Simulation summary

ZrAgAl (space group P-6m2) by MACE-MPA-0 (machine-learned potential) -> energy of formation -0.3 eV per atom
FeClF (space group P42/mmc, No. 131) by r2SCAN+U -> energy of formation -1.9 eV per atom
Nb2MoWSe8 (space group Pm, No. 6) by optB88-vdW (remark: doubtful: it includes the strain energy of another functional's geometry) -> energy of formation -0.7 eV per atom
FeIr2Al3 (space group P4/mmm) by optB88-vdW (remark: doubtful: it includes the strain energy of another functional's geometry) -> energy of formation -0.8 eV per atom
Li2MgCdSb2 (space group P-4m2, No. 115) by DFT-PBEsol -> energy of formation -0.5 eV per atom
Mg3LaHf2 (space group P4/mmm, No. 123) by hybrid DFT (HSE06) (remark: doubtful: it relaxed to a cell whose proportions differ from the given one's by over 8%) -> energy of formation 0.2 eV per atom
Cu2CdSiS4 (space group Pmn21) by vdW-DF-cx -> energy of formation -0.5 eV per atom
BaGe3Si (space group I4mm, No. 107) by hybrid DFT (HSE06) (remark: doubtful: it includes the strain energy of another functional's geometry) -> energy of formation -0.1 eV per atom